Simulation summary

| Compound | Space group | Functional | Remark | Volume of the unit cell [Å³] | Number of atoms in the cell |
|---|---|---|---|---|---|
| cubic FeGaSn | #216 | PET-OMat-S (machine-learned potential) | not the ground state | 218.2 | 12 |